Q: What does HSE give for monoclinic ZrNaRbO₃ in C2/c?
A: The calculated direct band gap is 5.42 eV and the calculated band gap with SOC is 5.35 eV.

Task: estimate the HSE result for a Li antisite on the In site in monoclinic InLi₄AsO₆ in C2.
Answer: (0/−) CTL above the VBM 1.06 eV, (0/−) CTL below the CBM 3.83 eV, (−/2−) CTL above the VBM 1.23 eV and (−/2−) CTL below the CBM 3.66 eV

Task: estimate the r²SCAN result for tetragonal NiMg₈ in I4/mmm.
Answer: color coordinate L* 92, CIE 1976 a* coordinate 0.00, b* coordinate in CIELAB colour space -1 and metric chroma C*_ab 1

Q: What does r2SCAN+rVV10 shifted to the HSE06 gap give for monoclinic Sc₂BiK₃Se₆ in C2/m?
A: The n_∞ is 2.53, the electronic dielectric constant is 6.38, the real refractive index (589 nm) is 2.74, the zero-frequency electronic birefringence Δn(0) is 0.235, the birefringence value (Δn) at λ = 589 nm is 0.338 and the Abbe number is 8.6.

Task: estimate the r²SCAN result for trigonal Hg₃K₆F₁₄ in P3.
Answer: energy above the hull (EAH) 67 meV per atom, crystal binding energy relative to isolated atoms 3.01 eV/atom, mass density 4.11 g/cm³ and ΔE_f with SOC -2.193 eV/atom

Task: estimate the r2SCAN+rVV10 result for tetragonal Fr₄PoSe in P4/mmm.
Answer: energy above the hull (EAH) 34 meV per atom, mass density 5.69 g/cm³ and ΔE_f with SOC -1.094 eV/atom

Q: What does r2SCAN with HSE06 band edges give for Y vacancy in Y2(CN2)3 in C2/m (in equilibrium with the phases into which the crystal would decompose) (remark: further charges may be stable)?
A: The ΔH_f (E_F = E_VBM + E_g/2) is 5.88 eV.

Task: estimate the r²SCAN result for monoclinic NpPb₂NaO₆ in P2₁/c.
Answer: lead 6s occupation number per atom 1.8, DOS-weighted average of E − E_VBM over occupied Pb 6s states -5.34 eV, lead 6p occupation number per atom 0.9, DOS-weighted average of E − E_VBM over occupied Pb 6p states -2.81 eV, neptunium 6d occupation number per atom 1.8 and DOS-weighted average of E − E_VBM over occupied Np 6d states -3.86 eV